Computed values

According to r2SCAN+rVV10, Sr5As3F (I4/mcm, tetragonal) has a unit cell volume (Z = 4) of 1018 Å³ and a volume per atom of 28.27 Å³.

According to GGA-PBEsol, Ti2GaC MAX phase (P63/mmc) has a unit cell volume (8 atoms) of 106.7 Å³.

According to BLYP, Ca2Si3 (Immm, orthorhombic) has a unit cell volume of 222.9 Å³ and a number of formula units Z of 2.

At the r2SCAN+D3(BJ) level, C18H14O2S2 (P-1, triclinic) shows a unit cell volume (36 atoms) of 366.8 Å³.

At the PET-OMat-S (machine-learned potential) level, alpha-cristobalite silica shows a unit cell volume of 183.3 Å³ and a number of atoms in the cell of 12.

At the r²SCAN level, ZrMoMn (Imma, orthorhombic) shows a unit cell volume (12 atoms) of 203.3 Å³.

At the LDA level, 4H hexagonal silver shows a unit cell volume of 64.31 Å³ and a number of atoms in the cell of 4.

According to HSEsol, Bi7Al16AsSe32 (I4, tetragonal) has a unit cell volume of 2966 Å³, a number of formula units Z of 2 and a volume per atom of 26.48 Å³.

According to r²SCAN, TaW2Al (Fm-3m, cubic) has a unit cell volume of 257.8 Å³ and a number of atoms in the cell of 16.

At the r²SCAN level, SrRuIn4 (Cmcm, orthorhombic) shows a unit cell volume (Z = 4) of 588.2 Å³.

According to GFN1-xTB (tight binding), 3R-NbS2 (R3m) (remark: doubtful: it relaxed to a cell whose proportions differ from the given one's by over 8%) has a unit cell volume (hexagonal axes) of 143.3 Å³ and a number of atoms in the cell of 9.

At the SevenNet-l3i5 (machine-learned potential) level, copper shows a unit cell volume of 47.16 Å³ and a number of atoms in the cell of 4.